DFT results

formula	functional	shortest interatomic distance across the interface [Å]	interface dipole Δ [eV]
rhombohedral iridium trifluoride (01-12) covered by cubic MgAu(100), coincidence cell 2	r²SCAN+rVV10	1.97	-3.73
rhombohedral NaInS2(10-14) covered by cubic ruthenium aluminide (110), coincidence cell 2	r²SCAN+rVV10	2.37	1.49
orthorhombic perovskite sodium magnesium fluoride (001) covered by hexagonal tungsten mononitride (0001)	r²SCAN+rVV10	2.12	1.81
cubic magnesium stannide (111) covered by hexagonal SrAg5(0001)	r²SCAN+rVV10	2.64	1.09